Calculated properties

PBEsol gives Mo$_3$Zn (Pm$\bar{3}$n) a conventional cell volume of 117.6 Å³, a number of atoms in the cell of 8 and a volume per atom of 14.70 Å³. r2SCAN gives Fe6CoIn (P4/mmm) a conventional cell volume of 101.8 Å³ and a number of formula units Z of 1. r2SCAN+rVV10 predicts that GeSi$_{11}$C$_{12}$ (Pm) has a conventional cell volume (24 atoms) of 250.3 Å³. PBEsol gives InGa5AlSb7 (R3m) a conventional cell volume (hexagonal axes) of 1238 Å³ and a number of atoms in the cell of 42. PBEsol predicts that PdAuIn$_2$ (P$\bar{3}$m1) has a conventional cell volume of 83.28 Å³ and a number of atoms in the cell of 4. PBEsol gives Hf$_3$Sn$_2$C$_2$ (P$\bar{3}$m1) a conventional cell volume of 118.4 Å³ and a number of formula units Z of 1. LDA gives Sn$_3$S$_4$Se$_2$ (Cm) a conventional cell volume (18 atoms) of 410.3 Å³. PBE gives rocksalt columbium carbide (Fm$\bar{3}$m) a conventional cell volume (Z = 4) of 90.09 Å³. r2SCAN+SOC predicts that LaPd$_3$Au$_2$ (P6/mmm) has a conventional cell volume (6 atoms) of 116.5 Å³. r2SCAN+D4 gives Cd2Hg4SeS5 (Cm) a conventional cell volume of 625.8 Å³ and a number of formula units Z of 2. LDA gives MoPt$_2$Cu (P4/mmm) a conventional cell volume of 55.09 Å³ and a number of atoms in the cell of 4. r2SCAN+D3(BJ) predicts that Pd$_8$CdGa$_3$ (P1) has a conventional cell volume (12 atoms) of 178.3 Å³ and a volume per atom of 14.86 Å³. PBE+D3(BJ) gives Ga$_4$Se$_3$S (P3m1) a conventional cell volume of 190.3 Å³ and a number of formula units Z of 1. rVV10 gives Pt2Te (P63/mmc) a conventional cell volume (Z = 2) of 124.2 Å³. Stillinger-Weber (force field) predicts that Cd2Zn2STe2Se (Pm) has a conventional cell volume of 218.1 Å³ and a number of atoms in the cell of 8. r2SCAN gives MgAl$_2$Ta$_2$WN$_6$ (Cmcm) a conventional cell volume of 455.0 Å³ and a number of formula units Z of 4.